When the Ge–P₂Si₂O₉ interface is calculated with r2SCAN with hybrid band edges (remark: a learned potential made the glass; this method failed its lab check), the electron barrier from Ge into P₂Si₂O₉ is 4.149 eV and the hole barrier from Ge into P₂Si₂O₉ is 4.437 eV. We ran r2SCAN+rVV10 with HSE06 band edges on Na(110) on YF3(010) (β-YF3 structure) and found that its barrier height Φ_Bn is 2.16 eV. When the AlB2-type ThNi₂ (101̄0)/orthorhombic SiS₂ (010) interface is calculated with r2SCAN+rVV10 with HSE06 band edges (remark: this method failed a lab check: a barrier's change between two metals on one substrate), the barrier height Φ_Bn is 2.33 eV and the barrier height Φ_Bp is 1.55 eV. We ran r2SCAN+rVV10 with HSE06 band edges on Fd-3m LaPt2(111) on Pmc21 InGaN2(010) [wurtzite (10-10)] (remark: this method failed a lab check: a barrier's change between two metals on one substrate) and found that its barrier height Φ_Bn is 0.34 eV and its barrier height Φ_Bp is 1.25 eV. When the GaN–Sr₀.₇Si₀.₃O₁.₃ interface is calculated with r2SCAN with hybrid band edges (remark: a learned potential made the glass; this method failed a lab check: barrier for electrons), the electron barrier from GaN into Sr₀.₇Si₀.₃O₁.₃ is 1.97 eV. When F interstitial at the TiSi(101)/Si(001) interface (1.69×10¹⁴/cm²) is calculated with DFT-r2SCAN (remark: another sort of site lies lower; an idealized interface; this method failed its lab check), the n-type Schottky barrier Φ_Bn is 0.46 eV and the p-type SBH is 0.32 eV. When the CrB-type NiB (110)/perovskite YScO₃ (001) interface is calculated with r2SCAN+rVV10 with HSE06 band edges (remark: this method failed a lab check: a barrier's change between two metals on one substrate), the barrier height Φ_Bn is 4.28 eV and the barrier height Φ_Bp is 2.02 eV. When AlGaSb₂ (001) covered by ZrNi₂Si₂ is calculated with r2SCAN with HSE06 band edges (remark: this method failed its lab check), the barrier height Φ_Bn is 0.63 eV and the barrier height Φ_Bp is 0.22 eV. When ZnSe (110) covered by Zr₅Si₃ is calculated with r2SCAN with HSE06 band edges (remark: this method failed a lab check: a barrier's change between two contacts on one III–V crystal; this method failed a lab check: a barrier's change between two nitrides or other such compounds on Si or Ge), the barrier height Φ_Bn is 0.246 eV and the barrier height Φ_Bp is 2.04 eV. We ran r2SCAN with HSE06 band edges on AlGaN₂ (0001) covered by Gd (remark: this method failed its lab check; 4f levels left out) and found that its barrier height Φ_Bn is 0.64 eV and its barrier height Φ_Bp is 3.55 eV. When Sb (0001)/MgTiO₃ (101̄4) is calculated with r2SCAN+rVV10 with HSE06 band edges, the barrier height Φ_Bn is 1.37 eV. When N-terminated diamond (110) covered by LaGa₂ is calculated with r2SCAN with HSE06 band edges (remark: this method failed its lab check), the barrier height Φ_Bn is 2.74 eV and the barrier height Φ_Bp is 2.55 eV.